Simulation summary

Task: estimate the r²SCANh result for Mg4TeSe2S (P-4m2).
Answer: net moment 0.00 μB/formula unit

Q: What does r²SCAN+rVV10 give for Cr2NbN2 (P-3)?
A: The net moment per formula unit is 0.00 μB.

Task: estimate the DFT (r2SCAN) result for Sc2InS4 (C2/m).
Answer: net moment 0.00 μB/formula unit

Task: estimate the DFT (r2SCAN) result for Ta3Cr3C (Fd-3m).
Answer: total magnetic moment per formula unit 0.00 μB

Task: estimate the DFT-PBE result for MnFeAs (P-62m) (remark: other calculations of this phase find no net moment).
Answer: net magnetic moment 4.44 μB per formula unit

Q: What does DFT (r2SCAN) give for TlIn30TcO32 (P4mm) (remark: the magnetic order is undecided)?
A: The total magnetic moment per formula unit is 4.00 μB.

Task: estimate the r²SCAN+rVV10 result for Na2SnAs2 (I-42d).
Answer: net moment 0.00 μB/formula unit

Q: What does PBEsol+SOC give for Fe3Ge (Pm-3m)?
A: The magnetic moment is 6.23 μB per formula unit.

Task: estimate the DFT (r2SCAN) result for W4SiB4 (Immm).
Answer: magnetic moment 0.00 μB/formula unit

Q: What does DFT (r2SCAN) give for CoPt3Ni2 (C2/m) (remark: another spin order may be lower)?
A: The total spin moment is 4.85 μB per formula unit.

Q: What does HISS give for RhPt2Zn (R-3m) (remark: another spin order may be lower)?
A: The total spin moment per formula unit is 1.76 μB.

Task: estimate the DFT-PBEsol result for Mn6ZnGaSn4 (P6/mmm) (remark: another spin order may be lower).
Answer: total spin moment 13.92 μB per formula unit

Task: estimate the r²SCAN+rVV10 result for Mn3Co4Zn (R-3m) (remark: another spin order may be lower).
Answer: magnetic moment 14.49 μB per formula unit

Task: estimate the DFT (r2SCAN) result for MgInAlS4 (I-4).
Answer: magnetic moment 0.00 μB/formula unit

Q: What does hybrid DFT (HSE06) give for CsMnTe2 (I-4m2)?
A: The net magnetic moment is 4.0 μB/formula unit.

Task: estimate the r²SCAN+rVV10 result for MnCu (P4/nmm).
Answer: net moment 0.05 μB/formula unit

Task: estimate the DFT (r2SCAN) result for ZrTi2C (C2/m).
Answer: net magnetic moment 0.00 μB/formula unit

Task: estimate the DFT (r2SCAN) result for hexagonal Laves phase TaCr2.
Answer: net moment per formula unit 0.00 μB

Q: What does hybrid DFT (HSE06) give for Si3Te2O12 (R-3)?
A: The net magnetic moment is 0.00 μB per formula unit.

Q: What does r²SCAN+rVV10 give for KAuI3 (P21/c)?
A: The total magnetic moment is 0.00 μB/formula unit.

Q: What does DFT (r2SCAN) give for DyZn5 (P6/mmm) (remark: 4f moments left out)?
A: The magnetic moment per formula unit is 0.00 μB.

Task: estimate the hybrid DFT (HSE06) result for LuAuO2 (R-3m).
Answer: total moment μ_tot 0.00 μB per formula unit

Q: What does hybrid DFT (HSE06) give for CdGe2O5 (P-1)?
A: The net moment per formula unit is 0.00 μB.

Task: estimate the DFT (r2SCAN) result for Zn5In2S8 (I-4m2).
Answer: total magnetic moment 0.00 μB per formula unit

Task: estimate the DFT (r2SCAN) result for Sc2Hf6N9 (P-31m).
Answer: net moment 0.00 μB/formula unit

Q: What does DFT (r2SCAN) give for Co2IrSn (P3m1) (remark: the magnetic order is undecided)?
A: The magnetic moment is 3.90 μB per formula unit.

Q: What does r²SCAN+rVV10 give for ZnGeTe2 (P3m1)?
A: The magnetic moment is 0.00 μB per formula unit.

Task: estimate the DFT (r2SCAN) result for LiAgCdSnSe4 (I-4).
Answer: magnetic moment 0.00 μB per formula unit

Task: estimate the DFT (r2SCAN) result for ScBiFe2O6 (R3).
Answer: magnetic moment 0.00 μB/formula unit

Q: What does DFT-PBE give for TeSeO4 (Ima2)?
A: The total spin moment is 0.00 μB per formula unit.

Task: estimate the DFT (r2SCAN) result for Yb2(BO3)F (Amm2).
Answer: magnetic moment 0.06 μB per formula unit

Q: What does DFT (r2SCAN) give for ThAuIn (F-43m)?
A: The total moment μ_tot is 0.00 μB per formula unit.